formula & symmetry & functional & result \\
\hline
CsRbThCl6 & P-31c & r²SCAN+rVV10 & electron effective mass for density of states calculations 29 m0; conduction band effective density of states N$_c$ at room temperature 4e+21 per cm³; splitting between the lowest and second-lowest conduction bands 0.00 eV; effective mass of holes 8.4 m0; m$_h$* (DOS) 10 m0; valence-band effective DOS at room temperature 8.2e+20 per cm³ \\
Ga$_2$SnF$_8$ & P$\bar{3}$m1 & r2SCAN & electron effective mass for density of states calculations 1.2 m0; conduction band effective density of states N$_c$ at room temperature 3.4e+19 per cm³; splitting between the lowest and second-lowest conduction bands 3.53 eV; effective mass of holes 2.8 m0; m$_h$* (DOS) 5.5 m0; valence-band effective DOS at room temperature 3.3e+20 per cm³ \\
ErCuW2O8 & P-1 & r2SCAN & electron effective mass for density of states calculations 3.2 m0; conduction band effective density of states N$_c$ at room temperature 1.4e+20 per cm³; splitting between the lowest and second-lowest conduction bands 0.48 eV; effective mass of holes 3.7 m0; m$_h$* (DOS) 3.4 m0; valence-band effective DOS at room temperature 1.6e+20 per cm³ \\
AgAlSiTe$_4$ & I$\bar{4}$ & r²SCAN+rVV10 & electron effective mass for density of states calculations 0.48 m0; conduction band effective density of states N$_c$ at room temperature 8.3e+18 per cm³; splitting between the lowest and second-lowest conduction bands 0.82 eV; effective mass of holes 0.66 m0; m$_h$* (DOS) 1.7 m0; valence-band effective DOS at room temperature 5.6e+19 per cm³ \\
V6O11 & P-1 & r²SCAN+U & electron effective mass for density of states calculations 5.6 m0; conduction band effective density of states N$_c$ at room temperature 3.3e+20 per cm³; splitting between the lowest CB and the next like-spin CB 0.00 eV; E$_{CBM}$(opposite spin) − E$_{CBM}$ 0.81 eV; effective mass of holes 5.4 m0; m$_h$* (DOS) 5.0 m0 \\
Sr2Cu2TeSeF2 & P4mm & r2SCAN & electron effective mass for density of states calculations 0.33 m0; conduction band effective density of states N$_c$ at room temperature 4.7e+18 per cm³; splitting between the lowest and second-lowest conduction bands 0.37 eV; effective mass of holes 0.81 m0; m$_h$* (DOS) 3.8 m0; valence-band effective DOS at room temperature 1.8e+20 per cm³ \\
C16H15N3O2S & P-1 & r²SCAN+rVV10 & electron effective mass for density of states calculations 4.7 m0; conduction band effective density of states N$_c$ at room temperature 2.5e+20 per cm³; splitting between the lowest and second-lowest conduction bands 0.16 eV; effective mass of holes 1.9 m0; m$_h$* (DOS) 4.9 m0; valence-band effective DOS at room temperature 2.7e+20 per cm³ \\
CsAlThS$_4$ & P2$_1$/m & r²SCAN+rVV10 & electron effective mass for density of states calculations 2.6 m0; conduction band effective density of states N$_c$ at room temperature 1e+20 per cm³; splitting between the lowest and second-lowest conduction bands 0.29 eV; effective mass of holes 0.79 m0; m$_h$* (DOS) 2.3 m0; valence-band effective DOS at room temperature 8.5e+19 per cm³ \\
CsMnS$_2$ & C2/m & r²SCAN+rVV10 & electron effective mass for density of states calculations 1.3 m0; conduction band effective density of states N$_c$ at room temperature 3.8e+19 per cm³; splitting between the lowest CB and the next like-spin CB 1.90 eV; effective mass of holes 3.1 m0; m$_h$* (DOS) 7.7 m0; valence-band effective DOS at room temperature 5.4e+20 per cm³ \\
PuSbO4(OH)2 & P-1 & r2SCAN & electron effective mass for density of states calculations 4.5 m0; conduction band effective density of states N$_c$ at room temperature 2.4e+20 per cm³; splitting between the lowest CB and the next like-spin CB 0.29 eV; E$_{CBM}$(opposite spin) − E$_{CBM}$ 0.85 eV; effective mass of holes 2.9 m0; m$_h$* (DOS) 3.6 m0 \\
Tl$_3$AgMn$_2$Cl$_8$ & P$\bar{3}$m1 & r²SCAN+U+rVV10 & electron effective mass for density of states calculations 3.5 m0; conduction band effective density of states N$_c$ at room temperature 1.6e+20 per cm³; splitting between the lowest CB and the next like-spin CB 0.03 eV; effective mass of holes 3.0 m0; m$_h$* (DOS) 4.9 m0; valence-band effective DOS at room temperature 2.7e+20 per cm³ \\
Na$_3$MnV$_3$S$_8$ & R$\bar{3}$m & r2SCAN & electron effective mass for density of states calculations 4.0 m0; conduction band effective density of states N$_c$ at room temperature 2e+20 per cm³; splitting between the lowest CB and the next like-spin CB 0.00 eV; E$_{CBM}$(opposite spin) − E$_{CBM}$ 0.67 eV; effective mass of holes 2.7 m0; m$_h$* (DOS) 3.6 m0 \\